Computed values

Q: What does r2SCAN meta-GGA give for orthorhombic CsTmZnTe$_{3}$ in Cmcm?
A: The volume of the conventional unit cell is 868.6 Å³, the number of atoms in the cell is 24 and the volume per atom is 36.19 Å³.

Task: estimate the DFT (PBEsol) result for orthorhombic In$_{2}$Al$_{2}$As$_{3}$P in Amm2.
Answer: volume of the conventional unit cell (16 atoms) 394.3 Å³

Q: What does r2SCAN+rVV10 give for trigonal GaSn$_{2}$Sb in P3m1?
A: The volume of the conventional unit cell (Z = 1) is 127.0 Å³.

Task: estimate the PET-OMat-S (machine-learned potential) result for AsTe in I4/mmm.
Answer: volume of the conventional unit cell (8 atoms) 222.3 Å³

Task: estimate the DFT (PBEsol) result for monoclinic Nb$_{3}$N$_{2}$ in C2/m.
Answer: volume of the conventional unit cell (Z = 32) 1941 Å³

Q: What does DFT (PBEsol) give for tetragonal LaLuCu$_{2}$O$_{2}$Te$_{2}$ in P4mm?
A: The volume of the conventional unit cell is 148.4 Å³ and the number of atoms in the cell is 8.

Task: estimate the PET-OMat-S (machine-learned potential) result for orthorhombic MgCdSSe in Pmm2.
Answer: volume of the conventional unit cell (4 atoms) 105.7 Å³

Task: estimate the PET-OMAD-S (machine-learned potential) result for orthorhombic SrZn$_{2}$GaGe in Fmm2.
Answer: volume of the conventional unit cell (20 atoms) 391.0 Å³

Q: What does SevenNet-l3i5 (machine-learned potential) give for tetragonal Sr$_{2}$RuZrO$_{6}$ in P4/mmm?
A: The volume of the conventional unit cell is 137.1 Å³ and the number of formula units Z is 1.

Q: What does r2SCANh give for trigonal BaMg$_{2}$Bi$_{2}$ in P$\bar{3}$m1?
A: The volume of the conventional unit cell (Z = 1) is 170.9 Å³ and the volume per atom is 34.19 Å³.

Task: estimate the DFT (PBE) result for monoclinic SnGe$_{3}$Se$_{2}$Te$_{2}$ in C2/m.
Answer: volume of the conventional unit cell 423.9 Å³ and number of formula units Z 2

Q: What does r2SCAN meta-GGA give for Hf3ZrO8 in P-42m?
A: The volume of the conventional unit cell is 133.0 Å³, the number of atoms in the cell is 12 and the volume per atom is 11.08 Å³.

Q: What does r2SCAN meta-GGA give for Mg3N2 in Ia-3?
A: The volume of the conventional unit cell (80 atoms) is 976.0 Å³ and the volume per atom is 12.20 Å³.

Q: What does BLYP give for Ag2Pb2Se3 in C2/m (remark: doubtful: it relaxed to a cell whose proportions differ from the given one's by over 8%)?
A: The volume of the conventional unit cell is 441.2 Å³ and the number of formula units Z is 2.

Task: estimate the PET-OMAD-S (machine-learned potential) result for orthorhombic SnSi in Pmma.
Answer: volume of the conventional unit cell 106.6 Å³ and number of formula units Z 2

Q: What does r2SCAN+rVV10 give for WPt2SSe5 in P3m1?
A: The volume of the conventional unit cell is 191.7 Å³ and the number of atoms in the cell is 9.

Q: What does HSEsol give for rhombohedral LiSnCl$_{3}$ in R3c?
A: The volume of the conventional unit cell (hexagonal axes) is 734.7 Å³ and the number of formula units Z is 6.

Q: What does DFT (PBEsol) give for tetragonal Ga$_{2}$Mg$_{5}$Bi in I4/mmm?
A: The volume of the conventional unit cell is 342.2 Å³ and the number of formula units Z is 2.

Q: What does r2SCAN+rVV10 give for Sb4Te3 in R-3m?
A: The volume of the conventional unit cell (hexagonal axes) is 676.0 Å³, the number of atoms in the cell is 21 and the volume per atom is 32.19 Å³.

Q: What does r2SCAN meta-GGA give for hexagonal Cu$_{7}$Au in P$\bar{6}$m2?
A: The volume of the conventional unit cell is 98.83 Å³ and the number of formula units Z is 1.

Q: What does r2SCAN+rVV10 give for cubic N$_{2}$O$_{4}$ in Im$\bar{3}$?
A: The volume of the conventional unit cell is 609.8 Å³, the number of formula units Z is 6 and the volume per atom is 16.94 Å³.

Q: What does r2SCAN meta-GGA give for ZnGeSe3 in R-3?
A: The volume of the conventional unit cell (hexagonal axes) is 701.7 Å³ and the number of formula units Z is 6.

Task: estimate the PET-OMAD-S (machine-learned potential) result for Cd2HgS2Se in P1.
Answer: volume of the conventional unit cell (12 atoms) 273.0 Å³

Task: estimate the r2SCAN+rVV10 result for tetragonal NaLaNiO$_{4}$ in P4/nmm.
Answer: volume of the conventional unit cell (14 atoms) 169.4 Å³

Q: What does rev-vdW-DF2 give for beta-SnS in Cmcm?
A: The volume of the conventional unit cell is 192.9 Å³ and the number of atoms in the cell is 8.

Q: What does r2SCAN meta-GGA give for triclinic In$_{4}$HfSn$_{2}$O$_{12}$ in P1?
A: The volume of the conventional unit cell (19 atoms) is 231.9 Å³ and the volume per atom is 12.20 Å³.

Task: estimate the DFT (PBE) result for wurtzite CuCl in P63mc.
Answer: volume of the conventional unit cell 79.82 Å³ and number of atoms in the cell 4

Task: estimate the r2SCAN+U result for orthorhombic Ac$_{2}$Ni$_{2}$O$_{5}$ in Pmmm.
Answer: volume of the conventional unit cell (Z = 1) 119.5 Å³

Q: What does DFT-LDA give for pyrite-type GeO$_{2}$?
A: The volume of the conventional unit cell (Z = 4) is 101.7 Å³.

Task: estimate the rev-vdW-DF2 result for rhombohedral SnGe$_{6}$Se$_{3}$Te$_{4}$ in R3m.
Answer: volume of the conventional unit cell (hexagonal axes) 1098 Å³ and number of formula units Z 3

Q: What does r2SCAN meta-GGA give for augelite (Al$_{2}$(PO$_{4}$)(OH)$_{3}$)?
A: The volume of the conventional unit cell (Z = 4) is 495.0 Å³.

Q: What does MACE-MPA-0 (machine-learned potential) give for tetragonal ZrAl$_{2}$Si in I$\bar{4}$m2?
A: The volume of the conventional unit cell is 131.3 Å³ and the number of atoms in the cell is 8.